According to r²SCAN, zircon-type AsO$_{4}$Y (I4$_{1}$/amd, no. 141) has a net magnetic moment of 0.00 μB per formula unit.